Crystal & Space group & System & Method & net magnetic moment change Δμ [μ_B] \\
\hline
Fe10O11 & P-1 & neutral missing oxygen atom, site 2i at 0.44 0.84 0.1, O-rich & r2SCAN+U & 0.0 \\